Q: What does DFT-r2SCAN give for BaMoSe3 (P63/mmc)?
A: The volume of the conventional unit cell is 262.9 Å³ and the number of atoms in the cell is 10.

Q: What does DFT-PBEsol give for tetragonal Ni<sub>2</sub>Si (P4/nmm, No. 129)?
A: The volume of the conventional unit cell is 66.96 Å³ and the number of formula units Z is 2.

Q: What does PBEsol+D3(BJ) give for GaAl2As3 (C2221)?
A: The volume of the conventional unit cell (Z = 4) is 533.5 Å³ and the volume per atom is 22.23 Å³.

Task: estimate the r2SCAN+rVV10 result for LaGeO2(PO4) (P-1).
Answer: volume of the conventional unit cell (72 atoms) 877.7 Å³

Q: What does DFT-PBE give for YAl3O6 (C2/m)?
A: The volume of the conventional unit cell is 233.6 Å³ and the number of atoms in the cell is 20.

Q: What does DFT-r2SCAN give for trigonal Ni<sub>7</sub>PtSn<sub>8</sub> (P-3m1, No. 164)?
A: The volume of the conventional unit cell is 279.3 Å³ and the number of atoms in the cell is 16.

Q: What does DFT-PBEsol give for Al2In2NP2As (Pm)?
A: The volume of the conventional unit cell is 163.0 Å³, the number of formula units Z is 1 and the volume per atom is 20.38 Å³.

Q: What does vdW-DF2 give for Magnéli phase V<sub>4</sub>O<sub>7</sub>?
A: The volume of the conventional unit cell (22 atoms) is 235.6 Å³ and the volume per atom is 10.71 Å³.

Q: What does SG4 give for TaNi2Si2 (I4/mmm)?
A: The volume of the conventional unit cell is 126.0 Å³ and the number of atoms in the cell is 10.

Task: estimate the HSE03+SOC result for hexagonal HfZrCSb (P-6m2, No. 187).
Answer: volume of the conventional unit cell (Z = 2) 140.3 Å³ and volume per atom 17.53 Å³

Q: What does DFT-r2SCAN give for tetragonal V<sub>2</sub>B (I4/mcm, No. 140)?
A: The volume of the conventional unit cell (Z = 4) is 125.2 Å³.

Q: What does DFT-PBEsol give for cubic VRuSi (F-43m, No. 216)?
A: The volume of the conventional unit cell is 181.1 Å³ and the number of formula units Z is 4.

Q: What does DFT-HSE06 give for monoclinic Cu<sub>2</sub>CdSnS<sub>2</sub>Se<sub>2</sub> (C2, No. 5)?
A: The volume of the conventional unit cell is 740.6 Å³ and the number of atoms in the cell is 32.

Task: estimate the GFN1-xTB (tight binding) result for orthorhombic AlB<sub>4</sub>N<sub>5</sub> (Imm2, No. 44).
Answer: volume of the conventional unit cell (20 atoms) 137.7 Å³ and volume per atom 6.887 Å³

Task: estimate the revPBE result for NaCl-type BaS.
Answer: volume of the conventional unit cell (Z = 4) 274.6 Å³

Task: estimate the DFT-PBE result for hexagonal ScTi<sub>2</sub>B<sub>6</sub> (P6/mmm, No. 191).
Answer: volume of the conventional unit cell 81.18 Å³, number of atoms in the cell 9 and volume per atom 9.020 Å³

Q: What does r2SCAN+rVV10 give for orthorhombic MgZr<sub>2</sub>O<sub>5</sub> (Pnma, No. 62)?
A: The volume of the conventional unit cell is 369.9 Å³ and the number of formula units Z is 4.

Q: What does r2SCANh give for tetragonal CaMg<sub>15</sub>Zn<sub>16</sub>S<sub>32</sub> (I-4m2, No. 119)?
A: The volume of the conventional unit cell (128 atoms) is 2728 Å³.

Task: estimate the DFT-PBEsol result for Ta2Co (I4/mcm).
Answer: volume of the conventional unit cell (Z = 4) 180.6 Å³

Task: estimate the HISS result for rhombohedral WC<sub>2</sub> (R-3m, No. 166).
Answer: volume of the conventional unit cell (hexagonal axes) 74.86 Å³ and number of formula units Z 3

Q: What does DFT-r2SCAN give for AuZnGe (F-43m)?
A: The volume of the conventional unit cell (12 atoms) is 224.3 Å³.

Q: What does HSE06+D3 give for rhombohedral GaSeBr (R3m, No. 160)?
A: The volume of the conventional unit cell (hexagonal axes) is 238.9 Å³ and the number of atoms in the cell is 9.

Q: What does DFT-r2SCAN give for monoclinic Ca<sub>2</sub>ScF<sub>7</sub> (P2<sub>1</sub>/c, No. 14)?
A: The volume of the conventional unit cell (40 atoms) is 482.0 Å³.

Task: estimate the DFT (LDA) result for rhombohedral Ca<sub>2</sub>Ni<sub>3</sub>Ga (R-3m, No. 166).
Answer: volume of the conventional unit cell (hexagonal axes, Z = 3) 271.8 Å³